Calculated properties

Formula, Space group, Functional, Remark, Result
In5Sn3Ta4S8, P3m1, r2SCAN+rVV10, -, unit-cell volume 434.0 Å³; number of atoms in the cell 20; volume per atom 21.70 Å³
La3Y3Pd8, R3, PET-OMAD-S (machine-learned potential), -, "unit-cell volume (hexagonal axes, Z = 3) 897.0 Å³"
MgSn2As2, Cmc21, MACE-MPA-0 (machine-learned potential), -, unit-cell volume 513.9 Å³; number of formula units Z 4; volume per atom 25.70 Å³
Cu2Nb2O7, C2, DFT (PBE), -, unit-cell volume (22 atoms) 407.5 Å³
BaPb2C2O6F2, R-3m, rVV10, -, "unit-cell volume (hexagonal axes, 39 atoms) 551.3 Å³; volume per atom 14.14 Å³"
half-Heusler ZrCoSb, -, WC, -, unit-cell volume 218.8 Å³; number of formula units Z 4
D022 ZrAl3, -, PET-OMAD-S (machine-learned potential), -, unit-cell volume (Z = 2) 138.2 Å³; volume per atom 17.27 Å³
B2AsP, I-42d, r2SCAN meta-GGA, -, unit-cell volume 202.1 Å³; number of atoms in the cell 16; volume per atom 12.63 Å³
HfPdIn2, P4/mmm, PBEsol+SOC, -, unit-cell volume (4 atoms) 75.73 Å³
Rb3SbBr6, Fm-3m, PET-OMat-S (machine-learned potential), -, unit-cell volume (40 atoms) 1787 Å³
Cu2ZrSe2S, C2/m, r2SCAN meta-GGA, -, unit-cell volume 493.0 Å³; number of formula units Z 4; volume per atom 20.54 Å³
Nb2ZnC, P63/mmc, PET-OMAD-S (machine-learned potential), -, unit-cell volume 113.3 Å³; number of formula units Z 2; volume per atom 14.16 Å³
LaHf2N3, P-3m1, r2SCAN meta-GGA, -, unit-cell volume (6 atoms) 80.52 Å³
KHg2AlSe4, I222, r2SCAN+rVV10, -, unit-cell volume 457.1 Å³; number of atoms in the cell 16
MnCaSe2, R-3m, HSE06 hybrid DFT, not the ground state, unit-cell volume (hexagonal axes) 278.6 Å³; number of formula units Z 3; volume per atom 23.22 Å³
Si2Te3, P-3, HSE06 hybrid DFT, -, unit-cell volume 1640 Å³; number of formula units Z 8